When KCuPdSe5 [P2_1/m] is calculated with r2SCAN meta-GGA, the Se 4p orbital occupancy per atom is 4.4 and the Se 4p-band center vs. VBM (occupied states) is -3.28 eV.